Computed values

Within r²SCAN, NiPdVSe4 (space group Imma, No. 74) is found to have a volume of 19.8 A^3/atom. CaFePuO6 (space group P-31c, No. 163) was studied in r²SCAN+U, where its electron effective mass in the ab plane equals 8.6 m_0 and its me* along c equals 39 m_0. Within r²SCAN, Cu2PtAl (space group F-43m, No. 216) is found to have a bare intraband plasma frequency ħω_p of 8.37 eV, an energy of the lowest-lying plasmon of 16.22 eV, a −ε′/ε″ (633 nm) of 1.7, a total solar absorptance of an opaque surface of 22 %, a light transmittance τv of a 10 nm layer of 45 % and an average imaginary part of the interband relative permittivity (800–2500 nm) of 17. InGaAs2(001) [zincblende (100)] with a SrCuAs(10-10) overlayer was studied in r²SCAN+rVV10, where its work of separation equals 1.12 J/m^2, its d_min (film–substrate) equals 2.35 Å and its interface dipole (ID) equals -0.954 eV. LT-TiPtGe was studied in r²SCAN, where its static εr equals 22.5. Zn4OTeS2 (space group P-42m, No. 111) was studied in HSE (remark: doubtful: it includes the strain energy of another functional's geometry), where its formation energy from the elements equals -0.84 eV per atom. Interstitial H in MgZnSe2 (space group I-42d) (in the growth that favours it most) was studied in r²SCAN+rVV10 with HSE06 band edges, where its defect formation enthalpy with the Fermi energy at midgap equals 1.98 eV. CuInAl4S8 (space group R3m, No. 160) was studied in r²SCAN, where its single-axis rms displacement u_rms (Cu, 0 K) equals 0.050 Å, its single-axis rms displacement u_rms (In, 0 K) equals 0.039 Å, its single-axis rms displacement u_rms (Al, 0 K) equals 0.053 Å and its single-axis rms displacement u_rms (S, 0 K) equals 0.048 Å. When HfO2 (P21/c) is measured, the linear thermal expansion coefficient is 6.5 10⁻⁶/K (monoclinic, 273 to 673 K). monoclinic HfO2 (space group P21/c) was studied in r²SCAN, where its average linear thermal expansivity at T = 300 K equals 5.7 10⁻⁶/K, its mean coefficient of linear thermal expansion from 300 to 1000 K equals 6.9 10⁻⁶/K, its coefficient of thermal expansion at 300 K in the full quasiharmonic approximation equals 5.8 10⁻⁶/K, its mode-averaged Grüneisen parameter ⟨γ⟩ at T = 300 K equals 1.27, its (∂P/∂T)_V at 300 K equals 3.4 MPa/K and its zero-point lattice expansion ΔV/V equals 0.59 % of volume. V2S3 (space group P6322, No. 182) was studied in r²SCAN, where its formation energy from the elements equals -1.21 eV per atom. Li3CeBr6 (space group C2) was studied in HSE, where its largest absolute integrated magnetization in any Ce atomic sphere equals 0.99 μB. Within r²SCAN+rVV10, Zn2SnO4(100) [spinel (110)] with a Ni2In3(01-11) overlayer is found to have a d_min (film–substrate) of 2.02 Å and an interface dipole (ID) of -0.244 eV.